First-principles data

Crystal	Space group	Case	Theory	Result
C8H6O4S2W	P-1	under an applied pressure of 2 GPa	r2SCAN+rVV10	hole mass (harmonic mean over directions) 3.233 m_e
RuPt3Al4	P4/mmm	-	MACE-MPA-0 (machine-learned potential)	shear modulus (Hill average) 69.37 GPa; Young's modulus (Hill average) 187.9 GPa; elastic constant C11 309.6 GPa; elastic constant C12 144.2 GPa; elastic constant C13 191.3 GPa; elastic constant C33 261.5 GPa
rhombohedral barium titanate	-	-	r²SCAN	distance to the next valence band 0.02 eV
Y4Te2SeS4	C2/m	-	r2SCAN with spin–orbit coupling	undoped Seebeck coefficient with scattering by density of states (900 K) -787 μV/K